We ran SCAN0 on Al1 As1 Ga1 P1 in R3m (-2% uniaxial strain along [0001]) and found that its theoretical bandgap is 2.84 eV.